DFT results

gamma-MgH2 (space group Pbcn), started as Pca21 by r2SCAN meta-GGA (remark: doubtful) => mean linear expansion coefficient α at 300 K 6.672 ppm/K, heat-capacity-weighted average of the mode Grüneisen parameters at 300 K 0.544